Rb₂InNp₃O₁₂ (C2/m) by r²SCAN+U → energy above the convex hull 51 meV/atom, density 6.04 g cm⁻³
BaV6O11 (Cmcm) by r²SCAN+U → energy above the convex hull 10 meV/atom, density 5.24 g cm⁻³
Mg₃Mn₂O₈ (Cmce) by r²SCAN+U → energy above the convex hull 205 meV/atom, density 3.68 g cm⁻³
Rb(H₂S)(SH) (P-1) by r²SCAN+rVV10 → energy above the convex hull 12 meV/atom, cohesive energy 2.87 eV/atom, density 2.25 g cm⁻³
La₂Mn₂Se₅ (Ima2) by r²SCAN+rVV10 → energy above the convex hull 102 meV/atom, cohesive energy 4.83 eV/atom, density 5.46 g cm⁻³
BaAgP3O9 (P212121) by r²SCAN → energy above the convex hull 0.0 meV/atom, cohesive energy 5.27 eV/atom, density 3.95 g cm⁻³
CsAs (P-62m) by r²SCAN+rVV10 → energy above the convex hull 24 meV/atom, cohesive energy 2.52 eV/atom, density 4.65 g cm⁻³
Sr₂PtAmO₆ (P2₁/c) by r²SCAN → energy above the convex hull 0.0 meV/atom, cohesive energy 5.27 eV/atom, density 8.45 g cm⁻³, energy of formation including the spin-orbit interaction -2.468 eV/atom
Tl₆Si₂O₇ (P-3) by r²SCAN → energy above the convex hull 0.0 meV/atom, cohesive energy 4.50 eV/atom, density 7.12 g cm⁻³, energy of formation including the spin-orbit interaction -1.657 eV/atom
C₃₁H₃₄Co₃O₆P₃ (P1) by r²SCAN+rVV10 → energy above the convex hull 220 meV/atom, cohesive energy 4.88 eV/atom, density 1.61 g cm⁻³
KSrI₂Br (Cmcm) by r²SCAN+rVV10 → energy above the convex hull 17 meV/atom, cohesive energy 3.44 eV/atom, density 3.85 g cm⁻³, energy of formation including the spin-orbit interaction -1.976 eV/atom
Ag₂BiCl₅ (C2/c) by r²SCAN+rVV10 → energy above the convex hull 24 meV/atom, cohesive energy 2.86 eV/atom, density 4.86 g cm⁻³, energy of formation including the spin-orbit interaction -0.872 eV/atom
YAgOS (Pcca) by r²SCAN → energy above the convex hull 52 meV/atom, cohesive energy 5.39 eV/atom, density 5.86 g cm⁻³
Rb₂Th(AsO₄)₂ (P2₁/c) by r²SCAN → energy above the convex hull 0.0 meV/atom, cohesive energy 5.07 eV/atom, density 5.42 g cm⁻³, energy of formation including the spin-orbit interaction -2.305 eV/atom
lithium tetraborate (Li₂B₄O₇) (I4₁cd) by r²SCAN → energy above the convex hull 1 meV/atom, cohesive energy 6.27 eV/atom, density 2.41 g cm⁻³ [experimental value: density 2.44 g/cm³ (diomignite, natural mineral, directly measured)]
MgGa2Br8 (C2/c) by r²SCAN+rVV10 → energy above the convex hull 0.0 meV/atom, cohesive energy 2.93 eV/atom, density 4.01 g cm⁻³
Fr₂EuBr₄ (I4/mmm) by r²SCAN+rVV10 → energy above the convex hull 28 meV/atom, density 4.90 g cm⁻³, energy of formation including the spin-orbit interaction -2.118 eV/atom
Cs₃PuCl₇ (Cm) by r²SCAN+U → energy above the convex hull 48 meV/atom, density 3.55 g cm⁻³
SrSiF (R-3m) by r²SCAN → energy above the convex hull 42 meV/atom, cohesive energy 4.74 eV/atom, density 3.71 g cm⁻³
NaFe3(SO4)2(OH)6 (C2) by r²SCAN+U → energy above the convex hull 0.0 meV/atom, density 3.14 g cm⁻³ [experimental value: NaFe3(SO4)2(OH)6 (natrojarosite, R-3m): density 3.18 g/cm³]
C₇H₁₆F₃NO₃S (P-1) by r²SCAN+rVV10 → energy above the convex hull 180 meV/atom, cohesive energy 4.16 eV/atom, density 1.46 g cm⁻³
Pb₄SnSe₅ (R-3m) by r²SCAN+rVV10 → energy above the convex hull 10 meV/atom, cohesive energy 3.56 eV/atom, density 7.82 g cm⁻³, energy of formation including the spin-orbit interaction -0.539 eV/atom
NiInF₆ (P-1) by r²SCAN+U → energy above the convex hull 23 meV/atom, density 4.83 g cm⁻³
Zn₃BeTe₄ (P-43m) by r²SCAN+rVV10 → energy above the convex hull 12 meV/atom, cohesive energy 2.87 eV/atom, density 5.58 g cm⁻³, energy of formation including the spin-orbit interaction -0.494 eV/atom